Simulation summary

## Fe3PtNi intermetallic (P4mm)
PBE results
conventional cell volume (10 atoms): 126.6 Å³

## carbon dioxide (P42/mnm)
MACE-MPA-0+D3(BJ) (machine-learned potential) results
remark: doubtful: it relaxed to a cell whose proportions differ from the given one's by over 8%
volume of the conventional unit cell (6 atoms): 102.5 Å³

## copper mercury aluminum selenide CuHg2AlSe4 (I-42m)
LDA results
unit cell volume: 386.0 Å³
number of formula units Z: 2

## mercury tin sulfide HgSnS3 (R-3)
PBE+D3(BJ) results
cell volume (hexagonal axes): 679.2 Å³
number of atoms in the cell: 30

## Sr4Cu4BiSb3 (Imm2)
HSE06 results
unit cell volume (24 atoms): 641.7 Å³

## RbInMo6Se6 (P-6)
r2SCAN results
unit cell volume (14 atoms): 332.2 Å³

## InAlP2 (P-4m2)
MACE-MPA-0 (machine-learned potential) results
volume of the unit cell: 93.95 Å³
number of atoms in the cell: 4

## hafnium titanium silicide Hf5TiSi6 (C2)
SevenNet-0 (machine-learned potential) results
volume of the conventional unit cell (24 atoms): 404.2 Å³

## rock-salt tin monoselenide
LDA results
remark: doubtful: the cell's symmetry or starting geometry may have kept it from a lower structure
volume of the unit cell: 205.0 Å³
number of atoms in the cell: 8
volume per atom: 25.63 Å³

## hafnium nickel silicide HfNi4Si2 (P42/mnm)
r2SCAN results
conventional cell volume (Z = 2): 172.6 Å³
volume per atom: 12.33 Å³

## Zr2ZnIn3 intermetallic (Cmmm)
r2SCAN results
conventional cell volume (Z = 2): 250.6 Å³
volume per atom: 20.88 Å³

## lanthanum platinum germanide La3Pt2Ge4 (C2/m)
r2SCAN results
unit cell volume (18 atoms): 419.5 Å³
volume per atom: 23.31 Å³

## LaWSbO6 (Pca21)
r2SCAN results
conventional cell volume (36 atoms): 551.9 Å³
volume per atom: 15.33 Å³

## BiGa2O5 (Pnnm)
r2SCAN+rVV10 results
volume of the unit cell: 732.8 Å³
number of formula units Z: 8

## MnF3 (C2/c)
r2SCAN+U results
unit cell volume (16 atoms): 202.4 Å³

## C15H13Cl2N3O5Pt (P-1)
r2SCAN+rVV10 results
unit-cell volume: 814.3 Å³
number of atoms in the cell: 78
volume per atom: 10.44 Å³

## yttrium cobalt carbide YCo3C (Pm-3m)
r2SCAN results
unit cell volume (Z = 1): 61.80 Å³

## europium oxyiodide (P4/nmm)
r2SCAN+rVV10 results
cell volume: 146.8 Å³
number of formula units Z: 2

## Al2PAs (Cm)
MACE-MPA-0 (machine-learned potential) results
volume of the unit cell: 351.1 Å³
number of formula units Z: 4

## InAlAs2 (F-43m)
PBEsol results
cell volume V (64 atoms): 1629 Å³

## Ga4B3As7 (R3m)
PET-OMAD-S (machine-learned potential) results
unit cell volume (hexagonal axes, 42 atoms): 783.0 Å³

## strontium yttrium phosphide SrY2P (R-3m)
TPSS results
cell volume (hexagonal axes, Z = 3): 401.2 Å³

## LaPd2Au intermetallic (Pmma)
PBEsol results
cell volume V: 159.2 Å³
number of atoms in the cell: 8

## Li4NF (R-3m)
LAK results
cell volume V (hexagonal axes, 18 atoms): 178.8 Å³

## Li3PSe3S (Cm)
r2SCAN results
cell volume (16 atoms): 353.7 Å³

## CsGeI2Br (Pmmm)
PBEsol results
cell volume V: 187.2 Å³
number of formula units Z: 1

## 3R-WS2 (R3m)
PBE+D3(BJ) results
volume of the conventional unit cell (hexagonal axes): 156.3 Å³
number of formula units Z: 3
volume per atom: 17.36 Å³

## Ba2ScO4 (I4/mmm)
r2SCAN results
unit cell volume: 232.5 Å³
number of atoms in the cell: 14
volume per atom: 16.61 Å³

## As8O8Te3S (P4/mmm)
PBEsol results
conventional cell volume: 298.6 Å³
number of atoms in the cell: 20

## AlV4SiO8 (F-43m)
r2SCAN results
volume of the conventional unit cell (56 atoms): 555.5 Å³

## bismuth iridium selenide BiIrSe (Pca21)
r2SCAN+rVV10 results
unit-cell volume: 252.6 Å³
number of formula units Z: 4

## T′-phase lanthanum cuprate
CHGNet 0.3.0 (machine-learned potential) results
volume of the conventional unit cell (Z = 2): 203.9 Å³
volume per atom: 14.57 Å³